Calculated properties

Q: What does r2SCAN and r2SCAN+rVV10 give for trigonal Mg5Te4S [P3m1, no. 156] (remark: signs depend on the cell's orientation)?
A: The Pockels coefficient (r33) is -0.94 pm/V, the Pockels coefficient (r13) is -0.56 pm/V, the Pockels coefficient (r51) is -0.34 pm/V and the Pockels coefficient (r22) is 0.07 pm/V.

Task: estimate the r2SCAN meta-GGA result for rhombohedral NiCo3Zr2 [R-3m, no. 166].
Answer: volume 14 Å³/atom